Simulation summary

VSn2Se6 (P-31m) by rVV10 (remark: not the ground state; doubtful) → bulk modulus 38 GPa
Rb2CoPdCl6 (R-3m) by r2SCAN+U → average volume of rubidium atoms by Bader partitioning 26.7 Å3, average volume of cobalt atoms by Bader partitioning 10.5 Å3, average volume of palladium atoms by Bader partitioning 15.5 Å3, average volume of chlorine atoms by Bader partitioning 27.6 Å3